compound  space group  method  result
FeMoO4  I41md  r2SCAN+U  unit cell volume (24 atoms) 262.1 Å³
GdCrF6  No. 225  PBE  volume of the conventional unit cell 572.5 Å³; number of atoms in the cell 32